Crystal, Space group, Case, Method, Remark, net spin moment [μ_B/atom], expt.
Ni5Pt7, "C2/m, No. 12", -, r²SCAN, -, 0.6, -
NpPd5Al2, I4/mmm, -, r²SCAN, -, 0.0, -
Ag2CuSbS4, I-42m, -, r²SCAN, -, 0.0, -
La4MnOS6, "P63mc, No. 186", -, r²SCAN, -, 0.0, -
Sm3SbO3, "C2/m, No. 12", -, r²SCAN+rVV10, 4f moments left out, 0.0, -
CaIn2Se4, "Cccm, No. 66", -, r²SCAN+rVV10, -, 0.0, -
Rh8CoNi, "P2/m, No. 10", -, GGA-PBEsol, -, 0.3, -
Sr2AlWO6, I4/mmm, -, r²SCAN+U, -, 0.0, -
V3Ge2Sn, "Imm2, No. 44", -, revTPSS, doubtful, 0.6, -
ZnCoCr4O8, F-43m, -, r²SCAN+U, -, 0.0, -
MgCrSF5, P-1, -, r²SCAN+U, -, 0.0, -
Y2Ti3O9, "Pnma, No. 62", -, r²SCAN+rVV10, -, 0.0, -
ZrTi2InN, "P4/mmm, No. 123", -, r²SCAN, -, 0.0, -
NdW6Te8, "R-3, No. 148", -, r²SCAN+rVV10, 4f moments left out, 0.0, -
NpP2IO8, "P-1, No. 2", -, r²SCAN, -, 0.1, -
CoPtGe, P21/m, -, r²SCAN, -, 0.5, -
LaOs2Ge2, "I4/mmm, No. 139", -, r²SCAN, -, 0.0, -
LaMn2Ge2N, Cmmm, -, LDA, -, 0.0, -
Zr3CdO, "Pm-3m, No. 221", -, r²SCAN, -, 0.0, -
CrAs, "P4/nmm, No. 129", -, r²SCAN, the magnetic order is undecided, 0.0, "CrAs (zincblende, F-43m): saturation moment per atom 1.5 μB (film, 300 K, epitaxial on GaAs(001), field in plane, SQUID magnetometry)"
V4MoSn, "Cmmm, No. 65", -, r²SCAN, -, 0.0, -
Sr6TiIr2O12, "C2/m, No. 12", -, r²SCAN, -, 0.1, -
TiNb3N6, "P21/m, No. 11", -, r²SCAN, -, 0.0, -
C14H6Ag2N2NiO10, "P-1, No. 2", -, r²SCAN+rVV10, -, 0.0, -
Rb3InPu3S8, "R-3m, No. 166", -, r²SCAN+rVV10, -, 0.9, -
K3MoH8, "I-42m, No. 121", -, r²SCAN, -, 0.0, -
PdSiF6, "R-3, No. 148", -, r²SCAN, -, 0.2, -
AlB2-type TiB2, P6/mmm, -, r²SCAN, -, 0.0, -
YCr2SiP, "I4mm, No. 107", -, LDA, not the ground state, 0.4, -
CdZnTe2, I-42d, -, r²SCANh, -, 0.0, -
MgMnGe(100), "P4/nmm, No. 129", slab thickness = 3.8 Å, LDA, -, 1.0, -
MgUF6, "Fm-3m, No. 225", -, r²SCAN, the magnetic order is undecided, 0.2, -